r2SCAN meta-GGA predicts that La17FeSn6O36 [P1] has a mass density of 5.95 g cm⁻³, a signed distance to the hull of all other phases (positive above) of 117 meV per atom and a cohesive energy (E_coh) of 6.26 eV atom⁻¹. r2SCAN meta-GGA predicts that orthorhombic HfS5SnSr [Cmc2_1] has a mass density of 4.82 g cm⁻³, a signed distance to the hull of all other phases (positive above) of 59 meV per atom and a cohesive energy (E_coh) of 4.71 eV atom⁻¹. As measured, NbSe2 (R3m) has a = 3.45, c = 18.88 Å (3R, phase reported at Nb excess x about 0.11). As measured, NbSe2 (hexagonal, high-temperature form) has a density of 6.46 g/cm³. r2SCAN+D3(BJ) gives 3R-niobium diselenide [R3m] a mass density of 6.319 g cm⁻³, an average nearest-neighbor distance ⟨dNN⟩ of 2.596 Å, a cell parameter a of 3.457 Å, a c of 19.11 Å and an average distance from Nb to its 6 nearest neighbors of 2.597 Å. r2SCAN+rVV10 gives melt-quenched amorphous Si0.85Mg0.15OxNy (N/(N+O) = 0.5) (remark: a learned potential made the glass) a ρ of 2.77 g cm⁻³. As measured, ScVO4 (I41/amd) has a density of 3600 kg/m³. HSE06 hybrid DFT gives scheelite-type scandium vanadate a mass density of 4.263 g cm⁻³, an average nearest-neighbor distance ⟨dNN⟩ of 1.792 Å, a cell parameter a of 4.837 Å, a c of 10.65 Å and an average distance from Sc to its 8 nearest neighbors of 2.232 Å. HSE06 hybrid DFT predicts that Ag4SiGeS2Te4 [Cm] (1 + 1 superlattice) has a mass density of 5.546 g cm⁻³, an average nearest-neighbor distance ⟨dNN⟩ of 2.448 Å, a cell parameter a of 7.425 Å, a length of lattice vector b of 13.25 Å, a c of 6.736 Å and a conventional unit cell angle β of 90.91 degrees. DFT (PBEsol) predicts that orthorhombic NiPdPtSi3 [Pmm2] has a mass density of 8.673 g cm⁻³, an average nearest-neighbor distance ⟨dNN⟩ of 2.359 Å, a cell parameter a of 3.133 Å, a length of lattice vector b of 4.103 Å, a c of 6.619 Å and a Pd-site bond length averaged over the 8 nearest neighbours of 2.578 Å. rev-vdW-DF2 predicts that rhombohedral SeTa [R-3m] has a mass density of 10.34 g cm⁻³, a signed distance to the hull of all other phases (positive above) of 61 meV per atom and a Fermi-level density of states of 0.37 per eV per atom.